Computed values

Task: estimate the r²SCAN, quasi-harmonic to first order, at constant pressure result for hexagonal ScHTe [P-6m2].
Answer: heat capacity at constant pressure at 300 K by r2SCAN 57.0 J/(mol K)

Q: What does r²SCAN, quasi-harmonic to first order, at constant pressure give for cubic lanthanum hexaboride (LaB6) [Pm-3m]?
A: The heat capacity at constant pressure at 300 K by r2SCAN is 96.6 J/(mol K).
Measurements on LaB6 (Pm-3m) find a heat capacity of 96.9 J/(mol K) (298.15 K).

Task: estimate the r²SCAN, quasi-harmonic to first order, at constant pressure result for cubic CaPb3Te4 [Pm-3m].
Answer: heat capacity at constant pressure at 300 K by r2SCAN 204.8 J/(mol K)

Task: estimate the r²SCAN, quasi-harmonic to first order, at constant pressure result for cubic K2LiAlF6 [Fm-3m].
Answer: heat capacity at constant pressure at 300 K by r2SCAN 221 J/(mol K)

Task: estimate the r²SCAN, quasi-harmonic to first order, at constant pressure, with the electrons' part, if any result for orthorhombic Na3Y(BO3)2 [P2_12_12_1].
Answer: heat capacity at constant pressure at 300 K by r2SCAN 214 J/(mol K)

Task: estimate the r²SCAN, quasi-harmonic to first order, at constant pressure, with the electrons' part, if any result for rock-salt baria (BaO) [Fm-3m].
Answer: heat capacity at constant pressure at 300 K by r2SCAN 48.2 J/(mol K)
As measured, it has a heat capacity of 47.78 J/(mol K).

Q: What does r²SCAN, quasi-harmonic to first order, at constant pressure give for monoclinic strontium disulfide (SrS2) [C2/c]?
A: The heat capacity at constant pressure at 300 K by r2SCAN is 70.5 J/(mol K).

Task: estimate the r²SCAN, quasi-harmonic to first order, at constant pressure result for tetragonal manganese(II) metaphosphate (MnP2O6) [I-42m].
Answer: heat capacity at constant pressure at 300 K by r2SCAN 144.0 J/(mol K)

Q: What does r²SCAN, quasi-harmonic to first order, at constant pressure, with the electrons' part, if any give for LiCu2Ge [Fm-3m]?
A: The heat capacity at constant pressure at 300 K by r2SCAN is 96.0 J/(mol K).

Task: estimate the r²SCAN, quasi-harmonic to first order, at constant pressure, with the electrons' part, if any result for wolframite-type indium orthotantalate (InTaO4).
Answer: heat capacity at constant pressure at 300 K by r2SCAN 114.0 J/(mol K)

Q: What does r²SCAN, quasi-harmonic to first order, at constant pressure give for tetragonal Th3Si2 [P4/mbm]?
A: The heat capacity at constant pressure at 300 K by r2SCAN is 122.0 J/(mol K).